First-principles data

crystal & space group & system & theory & remark & ⟨d⟩ from the doped site to its 6 NNs [Å] \\
\hline
WBa₂O₅ & Pnma & Ca-for-W substitution, sublattice concentration 1/4 & DFT-r2SCAN & doubtful: the cells may differ in a second way, such as a distortion that only some of them made, so their differences needn't come from the stated change & 2.302 \\